At the DFT-r2SCAN level, GaTaO₄ (space group Pnc2, No. 30) (remark: without LO-TO splitting) shows a highest zone-center phonon frequency of 869 cm⁻¹.